Calculated properties

B6Ba2MnO12 (space group R-3) / r²SCAN+U and HSE06 / electronic contribution to the dielectric constant: 2.82 / ionic permittivity: 4.73 / optical refractive index: 1.68 / birefringence Δn: 0.117 / reflectance in the transparent region below the gap: 0.064 / electronic part of the polarisability (αel): 22.3 Å³ per formula unit
ordered Si0.3Ge0.7 (space group R3m), +2% biaxial strain in the (0001) plane / GFN1-xTB (tight binding) / strain energy Es: 8.279 meV atom⁻¹ / half-trace of the in-plane stress tensor (compression negative): 2.697 GPa
SrPb5Te6 (space group C2/m) / GLLB-SC / theoretical E_gap: 1.95 eV
In0.75Ga0.25As/In0.1875Al0.8125As0.5Sb0.5 on In0.75Al0.25As(001) / HSE06+SOC / conduction band offset Ec(In0.1875Al0.8125As0.5Sb0.5) − Ec(In0.75Ga0.25As): 1.15 eV / valence band offset Ev(In0.75Ga0.25As) − Ev(In0.1875Al0.8125As0.5Sb0.5): -0.0157 eV / theoretical bandgap of In0.75Ga0.25As: 0.415 eV / theoretical bandgap of In0.1875Al0.8125As0.5Sb0.5: 1.55 eV
ordered Mg0.5Zn4.5Al (space group I4_1/amd) / Meep, on r²SCAN / wire-grid extinction ratio (ER) at λ = 365 nm: 29.2 dB / 365 nm transmittance as a wire-grid polarizer: 83 %
Cd2GeI6 (space group P-3m1) / r²SCAN+D4 / net magnetic moment μ: 0.00 Bohr magnetons per atom
CuGa3Mg2 (space group Pmm2) / r2SCAN meta-GGA (remark: metallic, and in good metals electrons carry most of the heat) / K/μ: 3.34 / longitudinal speed of sound: 4.17 km s⁻¹ / transverse sound velocity: 1.93 km s⁻¹ / average speed of sound: 2.17 km s⁻¹ / ΘD: 251 K / theoretical minimum κL: 0.67 W/(m·K)
Ag2Ga2Te3Se (space group C2), Ag vacancy / r²SCAN+rVV10 with HSE06 band edges / acceptor ionization energy (0/1-): 0.03 eV / (0/1-) defect level below the bottom of the conduction band: 1.23 eV
Mo5Pt4 (space group I4/mmm) / r2SCAN meta-GGA / interband part of Im ε(ω) at a photon energy of 3 eV: 24 / interband part of Im ε(ω) at a photon energy of 5 eV: 10
SrCa4InAl5 (space group P-6m2) / r2SCAN meta-GGA / ωp: 2.69 eV / r.m.s. Fermi speed: 3.80 ×10⁵ m/s / electrical resistivity times electron MFP: 28.0 ×10⁻¹⁶ Ω m² / min. plasma freq.: 2.63 eV / ωp,max: 2.81 eV / product of resistivity and electron mean free path along the most favourable axis: 27.7 ×10⁻¹⁶ Ω m²
TiNbCr4 (space group F-43m) / r2SCAN meta-GGA / intensity reflection coefficient at 450 nm: 62 % / intensity reflection coefficient at 550 nm: 66 % / intensity reflection coefficient at 633 nm: 68 % / intensity reflection coefficient at 650 nm: 68 %
Na3Al2V3O12 (space group Ia-3d) / HSE06 hybrid DFT / theoretical E_gap: 4.91 eV
LaO2Y (space group R-3m), at 4.5 GPa / r2SCAN meta-GGA / a-axis lattice constant: 3.787 angstrom / length of lattice vector c: 19.35 angstrom / ρ: 5.387 g/cm3 / mean nearest-neighbor separation: 2.223 angstrom / smallest first-neighbour distance of yttrium: 2.153 angstrom / first-shell Y bond distance (max.): 2.153 angstrom
ordered Sn0.5Ge0.5 (space group P6_3/mmc) / OFR2 (remark: doubtful: it includes the strain energy of another functional's geometry) / formation energy from the elements: 0.03 eV per atom
HfO2 (space group Pca21), Mg on Hf's site next to Y on Hf's site / r2SCAN meta-GGA / acceptor ionization energy (0/1-): 0.25 eV / (1-/3-) defect level above the top of the valence band: 0.76 eV
Ga6Ni12Si (space group R-3) / r2SCAN meta-GGA / volume: 11.4 A^3/atom